Computed values

Compound  Method  Result
cubic YN(100) covered by fcc Ag(111)  r2SCAN+rVV10  shortest film–substrate distance 2.47 Å; interfacial dipole shift 1.68 eV
P63/mmc Nb2AlC(0001) on P-1 In4Sn3O12(001)  r2SCAN+rVV10  shortest film–substrate distance 2.02 Å; interfacial dipole shift 0.0240 eV
tetragonal MgF2(100) covered by tetragonal Nb5Si3(110)  r2SCAN+rVV10  shortest film–substrate distance 2.15 Å; interfacial dipole shift -0.25 eV
Pmmn RuB2(001) on I4/mmm Ba2PbO4(110)  r2SCAN+rVV10  shortest film–substrate distance 1.44 Å; interfacial dipole shift -0.308 eV
cubic InP(100) covered by cubic SrHg(100)  r2SCAN+rVV10  shortest film–substrate distance 2.87 Å; interfacial dipole shift -0.92 eV
TiO2(101) (I41/amd) covered by rhombohedral Al6Ge5(10-11)  r2SCAN+rVV10  shortest film–substrate distance 1.75 Å; interfacial dipole shift -0.886 eV
cubic BaZrO3(100) covered by TaN(11-20) (P-62m)  r2SCAN+rVV10  shortest film–substrate distance 1.85 Å
cubic ZrRh3(100) covered by TaN(11-20) (P-62m)  r2SCAN+rVV10  shortest film–substrate distance 2.03 Å
hexagonal BeO(0001)A covered by tetragonal FePd(101)  r2SCAN+rVV10  shortest film–substrate distance 1.91 Å; interfacial dipole shift -0.18 eV
orthorhombic Zn2SnO4(010) [spinel (110)] covered by tetragonal TiAlN2(001) [rock salt (100)]  r2SCAN+rVV10  shortest film–substrate distance 1.75 Å; interfacial dipole shift -2.33 eV
Fm-3m Pd(100) on P63mc GaN(10-10)  r2SCAN+rVV10  shortest film–substrate distance 2.05 Å; interfacial dipole shift 0.132 eV
tetragonal SmSF(001) covered by L21 Co2FeAl(100)  r2SCAN+rVV10  shortest film–substrate distance 2.26 Å
cubic ZnAl2O4(100) covered by body-centered tetragonal In(101), coincidence cell 4  r2SCAN+rVV10  shortest film–substrate distance 2.14 Å; interfacial dipole shift -1.60 eV
tetragonal AlInAs2(100) [zincblende (110)] covered by tetragonal W5Si3(110)  r2SCAN+rVV10  shortest film–substrate distance 2.39 Å; interfacial dipole shift 0.29 eV
cubic BeSe(110) covered by trigonal SiO2(10-10)  r2SCAN+rVV10  shortest film–substrate distance 1.49 Å
P4/mmm PdHg(101) on P21/c As2Se3(010)  r2SCAN+rVV10  shortest film–substrate distance 2.55 Å; interfacial dipole shift 0.09 eV